DFT results

PET-OMAD, anharmonic (SCPH), static frequency at 300 K, on a structure that the potential relaxed and DFT didn't predicts that CuAu₂AsO₄ (P1) (temperature: 300) has a static frequency of the lowest optical mode at Γ at 300 K by SCPH in a learned potential of 49 cm⁻¹.